## SnTaHf (101) surface (I4/mmm), a half-occupied layer of Ta termination above Sn
r²SCAN results
work function: 4.39 eV

## Rh₅La₂B₄ (001) surface (Fmmm), 3 Rh termination above 2 B
r²SCAN results
work function: 4.40 eV

## Ga₂Y (0001) surface (P6/mmm), 2 Ga termination above Y
r²SCAN results
work function: 4.41 eV

## MnP4 (Cc), (110) surface, ending in half a plane of P over P and P
r²SCAN results
work function: 5.19 eV

## RhCaGe₃ (100) surface (I4mm)
r²SCAN results
work function: 4.05 eV

## Hg₂CuBSe₄ (110) surface (I4̄), Se termination above HgB
r²SCAN results
work function: 4.51 eV

## PtSc₂ (112) surface (Pnma)
r²SCAN results
work function: 3.52 eV

## PdNi2Al3 (P4/mmm), (101) surface, 8.3 Å film
HSE06 results
work function: 4.47 eV